Simulation summary

1. ZrSe$_3$ (P2$_1$/m), 300 K: r²SCAN+rVV10 median velocity of phonons carrying heat along the best-conducting direction 2.0 km/s, median phonon lifetime (heat-carrying modes, κ$_{max}$ direction) 13 ps
2. AlScCa$_2$S$_5$ (Cmc2$_1$), 600 K: r²SCAN median velocity of phonons carrying heat along the worst-conducting direction 1.7 km/s, median phonon scattering time for heat-carrying modes in the direction of poorest heat conduction 1.7 ps
3. TeSe$_5$ (C2), 600 K: r²SCAN+rVV10 median velocity of phonons carrying heat along the best-conducting direction 1.5 km/s, median phonon lifetime (heat-carrying modes, κ$_{max}$ direction) 3.9 ps
4. NaPO3 (P-1), at 300 K: r²SCAN median velocity of the phonons responsible for heat conduction 2.7 km/s